Computed values

Compound; Functional; Remark; Result
Fm-3m CeO2(110) on I-42d CuGaS2(110); r2SCAN+rVV10; -; "work of separation 1.34 J/m^2; shortest interfacial contact distance 1.85 Å; interfacial dipole -2.33 eV"
R32 Ni3Se2(01-12) on P21/c SrBiO3(010); r2SCAN+rVV10; this method failed a lab check: work of separation; work of separation 1.04 J/m^2
rhombohedral Ni3S2(10-11)/fcc Cu(100); r2SCAN+rVV10; -; "work of separation 2.08 J/m^2; shortest interfacial contact distance 2.28 Å; interfacial contact potential 0.0983 eV"
fcc Rh(110)/tetragonal BAsO4(100); r2SCAN+rVV10; this method failed a lab check: work of separation; work of separation 1.61 J/m^2
P63/mmc Tb(0001) on P42/mnm MgF2(100); r2SCAN+rVV10; this method failed a lab check: work of separation; work of separation 0.95 J/m^2
orthorhombic Ti9Se2(010)/cubic RuAl(100); r2SCAN+rVV10; -; "work of separation 4.77 J/m^2; shortest interfacial contact distance 2.33 Å; interfacial contact potential -0.446 eV"
4H SiC(10-10)/orthorhombic InBr(010); r2SCAN+rVV10; -; "work of separation 1.15 J/m^2; shortest interfacial contact distance 2.28 Å; interfacial dipole 0.993 eV"
β-MoTe2(001)/cubic PbSe(100); r2SCAN+rVV10; this method failed a lab check: work of separation; work of separation 0.378 J/m^2
Pb(001)/anti-anatase-structured Mo2N(101) stack; r2SCAN+rVV10; -; "work of separation 1.65 J/m^2; Wad (capped at 2γ_metal) 0.93 J/m^2; equilibrium contact angle 0 degrees; interfacial separation 1.80 Å"
Fe(110)/TaN(11−20) (ε-TaN type) stack; r2SCAN+rVV10; -; "work of separation 3.21 J/m^2; Wad (capped at 2γ_metal) 3.21 J/m^2; equilibrium contact angle 82.5 degrees; interfacial separation 1.70 Å"
fcc Co(100)/rhombohedral MgCN2(01-12); r2SCAN+rVV10; this method failed a lab check: work of separation; work of separation 0.79 J/m^2
Mo(110)/olivine-structured Mg2SiO4(100) stack; r2SCAN+rVV10; this method failed a lab check: a work of adhesion's change between two substrates; "work of separation 1.12 J/m^2; Wad (capped at 2γ_metal) 1.12 J/m^2; equilibrium contact angle 132 degrees"
cubic Ta3Al2C(100)/cubic TiC(100); r2SCAN+rVV10; -; "work of separation 3.77 J/m^2; shortest interfacial contact distance 1.42 Å; interfacial contact potential -0.281 eV"
P-3m1 HfSe2(0001) on Fm-3m CaF2(111), fit 2; r2SCAN+rVV10; -; "work of separation 0.218 J/m^2; shortest interfacial contact distance 2.97 Å; interfacial dipole 0.0694 eV"
Fm-3m HoS(100) on P-43n Ag3PO4(100); r2SCAN+rVV10; this method failed a lab check: work of separation; work of separation 2.83 J/m^2
orthorhombic SnS(100)/cubic HfPdSn(110); r2SCAN+rVV10; -; "work of separation 1.37 J/m^2; shortest interfacial contact distance 2.43 Å; interfacial dipole -0.34 eV"